SrGa2O4 (Fd-3m)
functional: DFT-PBEsol
unit cell volume (56 atoms): 702.9 Å³

rocksalt sodium fluoride (No. 225)
functional: SevenNet-l3i5 (machine-learned potential)
unit cell volume: 103.7 Å³
number of formula units Z: 4
volume per atom: 12.96 Å³